Computed values

| Compound | Symmetry | Case | Method | Remark | Result |
|---|---|---|---|---|---|
| NbPd9Bi2 | P4/mmm | - | r²SCAN | - | nearest neighbours (Nb–Pd) 2.74 Å; nearest neighbours (Pd–Pd) 2.74 Å; nearest neighbours (Pd–Bi) 2.84 Å |
| AgPb2Br5 | C2/c | electrons in the conduction band | HSE06 with spin–orbit coupling | - | Seebeck coefficient at 600 K (doping 1e+18 per cm³) -697 μV/K; Seebeck coefficient at 600 K (doping 1e+19 per cm³) -498 μV/K; Seebeck coefficient at 600 K (doping 1e+20 per cm³) -300 μV/K; Seebeck coefficient at 600 K (doping 1e+21 per cm³) -104 μV/K |
| Ni2MnCl6 | C2/m | - | r2SCAN+U+rVV10 shifted to the HSE06 gap | - | refractive index at 589 nm (at 29° from a) 1.87; refractive index at 589 nm (at 44° from c) 1.94; refractive index at 589 nm (along b) 1.94 |
| InGa4Sb5 | R3m | neutral Sb vacancy, site 3a at 0 0 0.65, Sb-rich | r2SCAN+rVV10 | - | unrelaxed formation energy 2.77 eV |
| La13Gd3O24 | C2 | - | r2SCAN and HSE06 | - | elastic constant (C44) 53.8 GPa; elastic constant (C55) 35.9 GPa; elastic constant (C66) 50.5 GPa; elastic constant (C15) -0.4 GPa; elastic constant (C25) -0.1 GPa; elastic constant (C35) -0.5 GPa |
| Rh2AlSi2 | P-3m1 | - | r²SCAN | - | bulk modulus 180 GPa |
| angelellite (Fe4O3(AsO4)2) | - | 600 K | r2SCAN+U | - | frequency below which heat is carried (50%) 67 cm-1; frequency below which heat is carried (90%) 196 cm-1 |
| cubic CoSi2(110)/cubic SiC2N4(110) stack | - | - | r2SCAN+rVV10 | this method failed a lab check: work of separation | work of separation 0.73 J/m² |
| MgRhSb | F-43m | - | PBEsol | - | energy of formation -0.50 eV/atom |
| wurtzite GaN | P6_3mc | P-vacancy pair (P_N–V_Ga) | HSE06 | P_N–v_Ga can rearrange into a lower defect | binding energy (positive if they attract) (Fermi level at mid-gap) 2.50 eV; binding energy (positive if they attract) (Fermi level at the conduction band's bottom) 1.23 eV |
| Au2AgZn | P4/mmm | under 12 GPa | PET-OMAD-S (machine-learned potential) | - | lowest optical phonon at the zone centre (negative if imaginary) 75.97 cm⁻¹ |
| BaAgGa2Al | I-4m2 | - | r²SCAN | - | quadrupole coupling size (Al) 4.11 MHz; highest NQR line (Al) 1.23 MHz |